{"compound": "largely disordered Hf₃Pt in contact with a-Al₂O₃", "method": "r2SCAN with HSE06 band edges", "remark": "a learned potential made the glass; doubtful", "Φ_Bp [eV]": 4.842}
{"compound": "B1 NaI (100) on top of tetragonal Ca₄As₂O (001)", "method": "r2SCAN+rVV10", "ideal work of separation (W_sep) [J/m²]": 0.719, "shortest film–substrate distance [Å]": 3.06, "interface dipole barrier [eV]": 0.361}
{"compound": "AlTiIrW", "space_group": "F-43m, No. 216", "method": "optB88-vdW", "volume [Å^3/atom]": 15}
{"compound": "PtRh2Se5", "space_group": "R-3m", "method": "r2SCAN+rVV10", "density [g/cc]": 8.10, "energy above the convex hull of competing phases [meV atom⁻¹]": 231, "cohesive energy [eV/atom]": 4.17, "D(E_F) [per eV per atom]": 0.50}
{"compound": "CeLaLi₂S₄", "space_group": "P2/m, No. 10", "method": "r2SCAN", "volume [Å^3/atom]": 23}
{"compound": "HoHSe", "space_group": "P-6m2, No. 187", "method": "r2SCAN", "remark": "signs depend on the cell's orientation", "piezoelectric strain coefficient d22 [pC/N]": 2.4}
{"compound": "ZnSc₃C", "space_group": "P6₃/m, No. 176", "method": "vdW-DF3-opt1", "electronic density of states near the Fermi level (within about 0.2 eV) [states/eV per atom]": 0.759}
{"compound": "Cu₂GdSi₂", "space_group": "I4/mmm, No. 139", "system": "(100)-oriented surface, 4.0 Å film", "method": "PBEsol", "workfunction [eV]": 4.1}
{"compound": "PaCe₂Li₃Se₆", "space_group": "C2/m, No. 12", "method": "HSE06", "theoretical band gap [eV]": 0.0}
{"compound": "Hf3Co2Ga4", "space_group": "P-6", "method": "HSE06", "E_form [eV/atom]": -0.5}
{"compound": "BaSiP₂O₈", "space_group": "C2/m, No. 12", "system": "-2.4% biaxial strain in the (001) plane", "method": "DD-RSH-CAM", "theoretical minimum direct energy gap [eV]": 9.907}
{"compound": "ordered Cu₃Ta₀.₅Nb₀.₅Te₄", "space_group": "P-4m2, No. 115", "system": "at 300 K", "method": "r2SCAN+rVV10", "frequency below which phonons contribute 50% of κ_L in 100 nm grains [cm⁻¹]": 40, "frequency below which phonons contribute 90% of κ_L in 100 nm grains [cm⁻¹]": 83}